{"compound": "Mg3CdO4", "space_group": "P-43m", "method": "MACE-MPA-0 (machine-learned potential)", "unit cell volume [Å³]": 106.4, "number of formula units Z": 1}
{"compound": "Ca2MgTl", "space_group": "Fm-3m", "method": "r2SCAN meta-GGA", "unit cell volume (16 atoms) [Å³]": 465.6}